Calculated properties

Na$_{3}$MnSn$_{3}$Se$_{8}$ (space group R-3m) by r2SCAN+rVV10 => PDOS(E$_{F}$) of manganese 3d orbitals per eV per atom of Mn 0.52, PDOS(E$_{F}$) of tin 5s orbitals per eV per atom of Sn 0.26, PDOS(E$_{F}$) of tin 5p orbitals per eV per atom of Sn 0.028, PDOS(E$_{F}$) of selenium 4p orbitals per eV per atom of Se 0.30
Y3Ru4Ge13 (space group Pm-3n) by r2SCAN => PDOS(E$_{F}$) of yttrium 4d orbitals per eV per atom of Y 0.29, PDOS(E$_{F}$) of ruthenium 4d orbitals per eV per atom of Ru 0.38, PDOS(E$_{F}$) of germanium 4s orbitals per eV per atom of Ge 0.029, PDOS(E$_{F}$) of germanium 4p orbitals per eV per atom of Ge 0.24
Ca$_{2}$MgPd$_{5}$Zn$_{2}$ (space group P4/mbm) by r2SCAN => PDOS(E$_{F}$) of calcium 3d orbitals per eV per atom of Ca 0.39, PDOS(E$_{F}$) of palladium 4d orbitals per eV per atom of Pd 0.17, PDOS(E$_{F}$) of zinc 3d orbitals per eV per atom of Zn 0.007
NbPdAl (space group I4mm) by r2SCAN => PDOS(E$_{F}$) of niobium 4d orbitals per eV per atom of Nb 0.48, PDOS(E$_{F}$) of palladium 4d orbitals per eV per atom of Pd 0.24, PDOS(E$_{F}$) of aluminum 3p orbitals per eV per atom of Al 0.12
CaPdAl$_{2}$ (space group Pnma) by r2SCAN => PDOS(E$_{F}$) of calcium 3d orbitals per eV per atom of Ca 0.31, PDOS(E$_{F}$) of palladium 4d orbitals per eV per atom of Pd 0.12, PDOS(E$_{F}$) of aluminum 3p orbitals per eV per atom of Al 0.31
Ba5Ga2Bi5 (space group C2/m) by r2SCAN+rVV10 => PDOS(E$_{F}$) of barium 5d orbitals per eV per atom of Ba 0.33, PDOS(E$_{F}$) of gallium 4s orbitals per eV per atom of Ga 0.14, PDOS(E$_{F}$) of gallium 4p orbitals per eV per atom of Ga 0.27, PDOS(E$_{F}$) of bismuth 6s orbitals per eV per atom of Bi 0.014, PDOS(E$_{F}$) of bismuth 6p orbitals per eV per atom of Bi 0.47
Sr10Ge6F (space group I-42m) by r2SCAN => PDOS(E$_{F}$) of strontium 4d orbitals per eV per atom of Sr 0.32, PDOS(E$_{F}$) of germanium 4s orbitals per eV per atom of Ge 0.004, PDOS(E$_{F}$) of germanium 4p orbitals per eV per atom of Ge 0.78, PDOS(E$_{F}$) of fluorine 2p orbitals per eV per atom of F 0.008
Hg5Te4Se (space group R3m) by r2SCAN+rVV10 => PDOS(E$_{F}$) of mercury 5d orbitals per eV per atom of Hg 0.002, PDOS(E$_{F}$) of tellurium 5s orbitals per eV per atom of Te 0.00, PDOS(E$_{F}$) of tellurium 5p orbitals per eV per atom of Te 0.028, PDOS(E$_{F}$) of selenium 4p orbitals per eV per atom of Se 0.006
Sr$_{3}$Ga$_{2}$Sn$_{3}$ (space group Cmcm) by r2SCAN => PDOS(E$_{F}$) of strontium 4d orbitals per eV per atom of Sr 0.25, PDOS(E$_{F}$) of gallium 4s orbitals per eV per atom of Ga 0.055, PDOS(E$_{F}$) of gallium 4p orbitals per eV per atom of Ga 0.15, PDOS(E$_{F}$) of tin 5s orbitals per eV per atom of Sn 0.029, PDOS(E$_{F}$) of tin 5p orbitals per eV per atom of Sn 0.26
La$_{2}$PdAl (space group R3m) by r2SCAN => PDOS(E$_{F}$) of lanthanum 5d orbitals per eV per atom of La 1.04, PDOS(E$_{F}$) of lanthanum 4f orbitals per eV per atom of La 0.17, PDOS(E$_{F}$) of palladium 4d orbitals per eV per atom of Pd 0.23, PDOS(E$_{F}$) of aluminum 3p orbitals per eV per atom of Al 0.65
Cu$_{4}$Al (space group I4/m) by r2SCAN => PDOS(E$_{F}$) of copper 3d orbitals per eV per atom of Cu 0.087, PDOS(E$_{F}$) of aluminum 3p orbitals per eV per atom of Al 0.40
La$_{3}$IrAu (space group P-1) by r2SCAN => PDOS(E$_{F}$) of lanthanum 5d orbitals per eV per atom of La 0.81, PDOS(E$_{F}$) of lanthanum 4f orbitals per eV per atom of La 0.092, PDOS(E$_{F}$) of iridium 5d orbitals per eV per atom of Ir 0.16, PDOS(E$_{F}$) of gold 5d orbitals per eV per atom of Au 0.059